Calculated properties

When LiB3S5 [P1] is calculated with PET-OMat-S (machine-learned potential), the unit cell volume is 168.6 Å³ and the number of atoms in the cell is 9.

We ran PBEsol on Li6NCl3 [P-3m1] and found that its unit cell volume is 138.9 Å³, its number of formula units Z is 1 and its volume per atom is 13.89 Å³.

We ran HSE06 on Mg7Ge2Bi2 [Fd-3m] and found that its unit cell volume (88 atoms) is 2255 Å³.

When Pd8Ga [I4/mmm] is calculated with r2SCAN, the unit cell volume (Z = 2) is 268.2 Å³.

We ran r2SCAN on Y4Si3 [I-43d] and found that its unit cell volume is 680.1 Å³ and its number of atoms in the cell is 28.

We ran r2SCAN+SOC on TiNbSi2As2 [P4mm] and found that its unit cell volume (Z = 1) is 95.60 Å³.

When stranskiite (CuZn2As2O8) is calculated with PBEsol, the unit cell volume is 156.5 Å³, the number of atoms in the cell is 13 and the volume per atom is 12.04 Å³.

We ran PBEsol on YScCS [P6_3mc] and found that its unit cell volume is 133.7 Å³ and its number of atoms in the cell is 8.

When GaAlNSb [P3m1] is calculated with PBEsol, the unit cell volume (8 atoms) is 137.4 Å³.

We ran PET-OMAD-S (machine-learned potential) on defect chalcopyrite ZnAl2Se4 and found that its unit cell volume (Z = 2) is 329.4 Å³ and its volume per atom is 23.53 Å³.

When Zn2SeTe [P-4m2] is calculated with PBE+D4, the unit cell volume is 101.6 Å³, the number of formula units Z is 1 and the volume per atom is 25.41 Å³.

We ran HSE06 on Sc2NbSi2 [P4/mbm] and found that its unit cell volume is 179.0 Å³ and its number of formula units Z is 2.

When HgS [Pnma] is calculated with r2SCAN+rVV10, the unit cell volume (8 atoms) is 194.9 Å³.

We ran PBEsol on TiVN2 [R-3m] and found that its unit cell volume (hexagonal axes) is 106.4 Å³, its number of atoms in the cell is 12 and its volume per atom is 8.865 Å³.

We ran PBEsol on AgBiF4 [P4/mmm] and found that its unit cell volume is 89.97 Å³, its number of atoms in the cell is 6 and its volume per atom is 14.99 Å³.

When Ga4Ge2TeSe [I-4] is calculated with LDA, the unit cell volume is 387.7 Å³, the number of formula units Z is 2 and the volume per atom is 24.23 Å³.

When Hg8SeTe7 [P3m1] is calculated with r2SCAN, the unit cell volume (16 atoms) is 556.8 Å³.

When GaS [R3m] is calculated with PET-OMat-S+D3(BJ) (machine-learned potential), the unit cell volume (hexagonal axes) is 256.7 Å³ and the number of atoms in the cell is 12.

When rock salt BaS [Fm-3m] is calculated with PET-OMat-S (machine-learned potential), the unit cell volume (Z = 4) is 269.3 Å³.

We ran HISS+SOC on CsLi2Br3 [P-4m2] and found that its unit cell volume is 178.6 Å³, its number of formula units Z is 1 and its volume per atom is 29.77 Å³.

When La2Pd2Ga [Immm] is calculated with r2SCAN, the unit cell volume (10 atoms) is 229.6 Å³ and the volume per atom is 22.96 Å³.

We ran PET-OMAD-S (machine-learned potential) on simple cubic Bi and found that its unit cell volume (1 atom) is 33.34 Å³ and its volume per atom is 33.34 Å³.

When CdSn3Te4 [R-3m] is calculated with PBEsol, the unit cell volume (hexagonal axes) is 1442 Å³ and the number of formula units Z is 6.

We ran PET-MAD-S 1.6 (machine-learned potential) on Ta3WTiC5 [Imm2] and found that its unit cell volume (20 atoms) is 215.1 Å³.